Calculated properties

compound  space group  functional  result
MgVIr4Ga2  P4/mmm  MACE-MPA-0 (machine-learned potential)  VRH shear modulus G 55.23 GPa; polycrystalline Young's modulus (Hill) 153.0 GPa; second-order elastic constant C11 342.0 GPa; second-order elastic constant C12 119.5 GPa; second-order elastic constant C13 210.9 GPa; second-order elastic constant C33 229.7 GPa
YScInN3  P3m1  PET-OMAD-S (machine-learned potential)  VRH shear modulus G 98.08 GPa; polycrystalline Young's modulus (Hill) 248.3 GPa; second-order elastic constant C11 335.5 GPa; second-order elastic constant C12 110.0 GPa; second-order elastic constant C13 93.70 GPa; second-order elastic constant C33 324.1 GPa
Ag2ScBO4  I-4  PBEsol  VRH shear modulus G 10.69 GPa; polycrystalline Young's modulus (Hill) 31.26 GPa; second-order elastic constant C11 160.7 GPa; second-order elastic constant C12 124.8 GPa; second-order elastic constant C13 123.0 GPa
LiAgAl2Se4  I-4  PET-MAD-S 1.6 (machine-learned potential)  VRH shear modulus G 19.57 GPa; polycrystalline Young's modulus (Hill) 51.37 GPa; second-order elastic constant C11 63.63 GPa; second-order elastic constant C12 34.09 GPa; second-order elastic constant C13 38.82 GPa; second-order elastic constant C33 60.04 GPa